Computed values

TmPdSn (Pnma, No. 62) | r²SCAN (remark: 4f levels left out) | calculated band gap: 0.00 eV
Na2Rh2SnO6 (C2/m) | HSE | calculated band gap: 3.68 eV
CaFe₂Si₂N (I4/mmm, No. 139) | DFT-LDA | calculated band gap: 0.00 eV
MgAl₂Ti₃O₁₀ (Cm, No. 8) | r²SCAN | calculated band gap: 3.07 eV
NaFeS₃ (R3̄, No. 148), +2% biaxial strain in (0001), no Poisson relaxation | GGA-PBEsol | calculated band gap: 0.00 eV
Y₄Te₃S (R3̄m, No. 166) | HSE | calculated band gap: 0.00 eV
CaGa₁₂O₁₉ (P6₃mc, No. 186) | HSE | calculated band gap: 3.87 eV
Sn2MnSe3S3 (Cm), +0.5% biaxial strain in the (001) plane | HISS | calculated band gap: 0.21 eV
Sr₃ThS₇ (Imm2, No. 44) | HSE | calculated band gap: 2.54 eV
SrZrPd₂ (P4/mmm, No. 123) | rev-vdW-DF2 | calculated band gap: 0.00 eV
Ca₂AuBi (Fm3̄m, No. 225) | HSE (remark: without spin-orbit coupling) | calculated band gap: 0.00 eV
CaRhGeSi₂ (I4mm, No. 107), in the SrRhGeSi₂ lattice | LDA+SOC | calculated band gap: 0.00 eV
orthorhombic SiS₂ | B3LYP (remark: it relaxed far from the starting structure) | calculated band gap: 4.88 eV
InSnF3 (Cmc21) | HSE | calculated band gap: 3.08 eV
AlSnCu (Ima2, No. 46) | HSE | calculated band gap: 0.00 eV
Al3B3N3SbP2 (P31m), +1.5% biaxial strain in the (0001) plane | GGA-PBEsol | calculated band gap: 0.45 eV
Na₂Rh₂GeO₆ (C2/m, No. 12) | r²SCAN | calculated band gap: 2.18 eV
Na4SbO5 (I4) | r²SCAN | calculated band gap: 0.31 eV
Ag₁₅P₄S₁₆Cl₃ (I4̄3d, No. 220), biaxially strained by +3% in the (110) plane | HSE | calculated band gap: 2.38 eV
MgNbRuAl (F4̄3m, No. 216) | HSE | calculated band gap: 0.85 eV
Rb₂SrP₂O₇ (C2/c, No. 15) | HSE | calculated band gap: 6.59 eV
LaGaWO6 (P63/m) | r²SCAN | calculated band gap: 2.81 eV
Aurivillius-phase CaBi₂Ta₂O₉ (Cmc2₁, No. 36), start: r²SCAN | GW (G₀W₀@r2SCAN) | calculated band gap: 4.71 eV
MoMn₂ (Fd3̄m, No. 227) | r²SCAN | calculated band gap: 0.00 eV